Calculated properties

Zr5CoBi3 in P63/mcm was studied in DFT (r2SCAN), where its average Bader volume per Zr atom equals 17.0 Å³, its average Bader volume per Co atom equals 19.2 Å³ and its average Bader volume per Bi atom equals 31.1 Å³.
tetragonal Y2Ni4RuGe3 in P-4m2 was studied in DFT (r2SCAN), where its g(EF) equals 0.56 per eV per atom.